| formula | symmetry | case | functional | remark | result | experimental value |
|---|---|---|---|---|---|---|
| Zr2GeC MAX phase | No. 194 | +2.25% (0001) biaxial strain | WC | - | average DOS within approximately ±0.2 eV of the Fermi level 0.401 states/eV per atom | - |
| TiNi5Zn4 | P4/mmm | - | r2SCAN meta-GGA | - | volume dependence of the magnetic moment, ∂ln m/∂ln V 0.99; K 169 GPa | - |
| Eu4OBr6 | P63mc | - | r2SCAN+rVV10 | - | E_hull 0.0 meV/atom; energy of cohesion 4.46 eV per atom; ρ 6.02 g cm⁻³ | - |
| MnNi | No. 123 | - | DFT (PBEsol) | - | spin magnetic moment of Mn 2.83 Bohr magnetons; spin magnetic moment of Ni 0.00 Bohr magnetons | MnNi (tetragonal, P4/mmm): ordered moment 4 μB (for Mn, 0 K) |
| C4H12F6N10Si | No. 2 | - | r2SCAN+rVV10 | - | hole effective mass at 10° from the a* axis 2.1 m_e; hole effective mass at 14° from [01−1] 6.1 m_e; hole effective mass at 15° from [011] 14 m_e | - |
| YZnAl | No. 194 | - | r2SCAN meta-GGA | - | stiffness coefficient c11 174 GPa; stiffness coefficient c12 36.5 GPa; stiffness coefficient c13 45.5 GPa; stiffness coefficient c33 96.6 GPa; stiffness coefficient c44 69.1 GPa | - |
| C10H9Cl3IO4S4 | No. 2 | - | r2SCAN+rVV10 | - | computed direct gap E_g^dir 0.78 eV; computed E_g^SOC 0.74 eV | - |
| Ti4NbZn | No. 12 | - | r2SCAN meta-GGA | - | average volume per atom 16.6 Å^3/atom | - |
| Sr2CaSnTe4 | No. 10 | - | r2SCAN+rVV10 | - | bulk modulus 40 GPa | - |
| BaLaCrO4 | No. 107 | - | r2SCAN+U | - | average volume per atom 14.1 Å^3/atom | - |
| Sn5Te | No. 12 | - | DFT (PBEsol) | - | bulk modulus 55 GPa | - |
| V2IrPd3 | Pmm2 | - | r2SCAN meta-GGA | - | stiffness coefficient c44 120 GPa; stiffness coefficient c55 45.5 GPa; stiffness coefficient c66 127 GPa | - |
| Na2CdNiF6 | No. 14 | - | r2SCAN+U | - | ΔH_f -2.63 eV per atom | - |
| La2Ti4O11 | No. 15 | - | GW (G0W0@r2SCAN) | - | computed direct gap E_g^dir 5.26 eV; quasiparticle weight at the valence band maximum 0.75; quasiparticle weight at the conduction band minimum 0.74; computed E_g^SOC 5.22 eV; computed lowest direct energy gap with spin–orbit effects 5.26 eV | - |
| largely disordered AlPt on amorphous HfO2 with 2 O/nm² between them | - | - | r2SCAN meta-GGA | a learned potential made the glass; this method failed its lab check | WF_eff 3.998 eV | - |
| Ca2Pd3ZnSi4 | P-4m2 | - | r2SCAN meta-GGA | - | Zn NQCC (absolute value) 3.51 MHz; highest pure quadrupole resonance frequency of zinc 1.05 MHz | - |